Calculations on the (411) face of Ba₃Nb₄O₁₂ in No. 229 with r2SCAN yield a γ_surf of 1.11 J/m^2.
With HSE06, we obtain for C₁₈H₂₀N₄NiO₆ in No. 2 a calculated energy gap of 4.49 eV.
Calculations on Na₃Tm₂BiS₆ in No. 12 with HSE06 (remark: 4f levels left out) yield a calculated direct band gap of 3.94 eV.
Calculations on RbCoF3 in Pm-3m with optB86b-vdW (remark: in its own antiferromagnetic order) yield a net spin moment of 0.00 μ_B/atom.
With r2SCAN+rVV10, we obtain for MnZrSe₄ in No. 10 a magnitude of the Zr quadrupole coupling constant of 8.49 MHz and a highest-frequency Zr NQR line of 2.39 MHz.
With r2SCAN, we obtain for Ba₂Ag₁₅Ga₂ in No. 166 an ε2 at 0.5 eV excluding the intraband (Drude) term of 127, an ε2 at 0.75 eV excluding the intraband (Drude) term of 72, an ε2 at 1 eV excluding the intraband (Drude) term of 45, an ε2 at 1.25 eV excluding the intraband (Drude) term of 26, an ε2 at 1.5 eV excluding the intraband (Drude) term of 17 and an ε2 at 2 eV excluding the intraband (Drude) term of 10.
With r2SCAN, we obtain for RbNa₂Au₃P₂ in No. 166 a minimum gold–phosphorus bond distance d_min of 2.42 Å, a minimum sodium–phosphorus bond distance d_min of 2.97 Å and a minimum rubidium–gold bond distance d_min of 3.60 Å.
Calculations on Cs₂YbCl₄ in No. 139 with r2SCAN+rVV10 yield a hole effective mass mh* in the (001) plane of 34 m_0.